Calculated properties

WReS₃Te (No. 156) / r²SCAN+D3(BJ) / volume of the conventional unit cell (6 atoms) 115.5 Å³ / volume per atom 19.25 Å³
PdCo₂Si₄ (No. 166) / GFN1-xTB (tight binding) / volume of the conventional unit cell (hexagonal axes, 21 atoms) 300.0 Å³ / volume per atom 14.28 Å³
Cs₂HgPt₂Se₄ (No. 69) / r²SCAN / volume of the conventional unit cell 1146 Å³ / number of formula units Z 4
AgMnF₃ (No. 167) / r²SCAN+U / volume of the conventional unit cell (hexagonal axes, 30 atoms) 405.3 Å³
In₂Al₄P₃Sb₃ (No. 115) / PET-MAD-S 1.6+D3(BJ) (machine-learned potential) / volume of the conventional unit cell 311.8 Å³ / number of atoms in the cell 12
Mn₆Fe₃CoNi₂ (No. 8) / MACE-MPA-0 (machine-learned potential) / volume of the conventional unit cell (24 atoms) 258.2 Å³ / volume per atom 10.76 Å³
Li₇V₈B₁₈F₂ (No. 164) / r²SCAN / volume of the conventional unit cell 329.0 Å³ / number of formula units Z 1
In₂NP (No. 187) / rev-vdW-DF2 / volume of the conventional unit cell (4 atoms) 86.13 Å³